Q: What does r2SCAN meta-GGA give for CoPd3Al6 (P3m1, #156) (remark: metallic, and in good metals electrons carry most of the heat)?
A: The Pugh ratio (K/G) is 1.94, the longitudinal wave velocity is 6.42 km s⁻¹, the transverse acoustic velocity is 3.55 km s⁻¹, the mean sound speed is 3.96 km s⁻¹, the Debye temp. is 475 K and the κL,min is 1.2 W/m·K.